V2Os7C (#194) / DFT-r2SCAN / 58.4 nm reflectivity calculated with time-dependent DFT: 38.7 % / 30.4 nm reflectivity calculated with time-dependent DFT: 1.05 % / inverse absorption coefficient α⁻¹ at 58.4 nm from time-dependent density functional theory: 3.9 nm / inverse absorption coefficient α⁻¹ at 30.4 nm from time-dependent density functional theory: 20.0 nm